Q: What does r2SCAN meta-GGA give for V2Ni3 [Cmcm, No. 63]?
A: The unit cell volume (Z = 4) is 229.9 Å³.

Task: estimate the DFT (PBEsol) result for InAlO3 [P63/mmc].
Answer: unit cell volume 109.3 Å³, number of atoms in the cell 10 and volume per atom 10.93 Å³

Task: estimate the HSE06 hybrid DFT result for KLaGe2O6 [Imm2, No. 44].
Answer: unit cell volume (Z = 2) 218.4 Å³

Task: estimate the PET-OMAD-S (machine-learned potential) result for BaCuSbF [P4/nmm, No. 129] (remark: doubtful: it relaxed to a cell whose proportions differ from the given one's by over 8%).
Answer: unit cell volume 177.8 Å³ and number of formula units Z 2

Task: estimate the MACE-MPA-0 (machine-learned potential) result for Sn3PdNi12 [P4/mmm].
Answer: unit cell volume 203.4 Å³ and number of atoms in the cell 16

Task: estimate the r2SCAN meta-GGA result for InVO4 [Pban, No. 50].
Answer: unit cell volume 130.2 Å³ and number of atoms in the cell 12

Task: estimate the HSE06 hybrid DFT result for Cu2GeSe3 [Cmc21, No. 36].
Answer: unit cell volume (24 atoms) 525.4 Å³

Task: estimate the r2SCAN meta-GGA result for NbMoW6 [Pmmm, No. 47].
Answer: unit cell volume 128.7 Å³, number of atoms in the cell 8 and volume per atom 16.08 Å³

Q: What does r2SCAN meta-GGA give for WO2 [Pbcn, No. 60]?
A: The unit cell volume is 130.7 Å³ and the number of formula units Z is 4.

Task: estimate the DFT (PBEsol) result for Ba2AgAu4As3 [P-4m2, No. 115].
Answer: unit cell volume (Z = 1) 225.4 Å³

Task: estimate the r2SCAN+D3(BJ) result for B1 InN.
Answer: unit cell volume (8 atoms) 100.3 Å³ and volume per atom 12.54 Å³

Task: estimate the r2SCAN meta-GGA result for Cu2Zn3O4 [P1, No. 1].
Answer: unit cell volume 884.9 Å³ and number of formula units Z 8